monoclinic HfGe2Si3N8 in Pm was studied in r²SCAN, where its avg. NN distance at the Hf site (4 neighbors) equals 1.996 Å.